First-principles data

## ZnGa3ON3 (No. 1), V_Zn, 1a site at (0.16, 0.82, 0.25)
DD-RSH-CAM results
transition level above valence band (-1/-2): 2.46 eV
transition level below conduction band (-1/-2): 0.75 eV

## non-crystalline zirconium-oxygen (33.3 at.% Zr and 66.7 at.% O), H_i, ⟨…⟩ over sites
HSE06 hybrid DFT results
remark: this method failed its lab check; a learned potential made the glass
transition level above valence band (+1/-1): 3.87 eV
transition level below conduction band (+1/-1): 1.33 eV

## Rb3Tl2I5 (No. 12), Pb_Tl
r²SCAN+rVV10 with HSE06 band edges results
transition level above valence band (+1/0): 2.88 eV
transition level below conduction band (+1/0): 0.92 eV
transition level above valence band (0/-1): 2.94 eV
transition level below conduction band (0/-1): 0.86 eV
transition level above valence band (-1/-2): 3.64 eV
transition level below conduction band (-1/-2): 0.17 eV

## Ti2Rh2SbAs (Pm), Rh vacancy, site 1a at 0.24 0 1.0
HSE06 hybrid DFT results
transition level above valence band (+1/0): 0.74 eV
transition level below conduction band (+1/0): 0.75 eV
transition level above valence band (0/-1): 0.75 eV
transition level below conduction band (0/-1): 0.74 eV
transition level above valence band (-1/-2): 1.07 eV
transition level below conduction band (-1/-2): 0.42 eV

## ordered In0.875Ga0.125P (No. 216), V_P, 16e site (0.88, 0.88, 0.88)
DD-RSH-CAM results
transition level above valence band (+1/0): 1.13 eV
transition level below conduction band (+1/0): 0.33 eV
transition level above valence band (0/-1): 1.17 eV
transition level below conduction band (0/-1): 0.29 eV

## C12H16CaK2N12O16 (C2/m), O vacancy
DD-RSH-CAM results
remark: further charges may be stable
transition level above valence band (+2/+1): 2.53 eV
transition level below conduction band (+2/+1): 6.25 eV
transition level above valence band (+1/0): 2.69 eV
transition level below conduction band (+1/0): 6.09 eV
transition level above valence band (0/-1): 7.58 eV
transition level below conduction band (0/-1): 1.20 eV

## BaGe4O9 (No. 150), Fe_Ge, 1a site at (0, 0, 0)
HSE06 hybrid DFT results
remark: further charges may be stable
transition level above valence band (+1/0): 1.29 eV
transition level below conduction band (+1/0): 3.91 eV
transition level above valence band (0/-1): 1.63 eV
transition level below conduction band (0/-1): 3.57 eV
transition level above valence band (-1/-2): 5.08 eV
transition level below conduction band (-1/-2): 0.12 eV

## AgMg2GaS4 (No. 121), V_Ga
r²SCAN with HSE06 band edges results
remark: further charges may be stable
transition level above valence band (+3/+2): 0.14 eV
transition level below conduction band (+3/+2): 3.13 eV
transition level above valence band (+2/+1): 0.53 eV
transition level below conduction band (+2/+1): 2.74 eV
transition level above valence band (+1/0): 0.78 eV
transition level below conduction band (+1/0): 2.49 eV